Simulation summary

HSE12s run on Zr2MoAu (space group Fm-3m) finished: conventional cell volume (Z = 4) = 302.7 Å³
PET-OMat-S (machine-learned potential) run on MoVC2 (space group R-3m) finished: conventional cell volume (hexagonal axes) = 116.5 Å³, number of formula units Z = 3, volume per atom = 9.711 Å³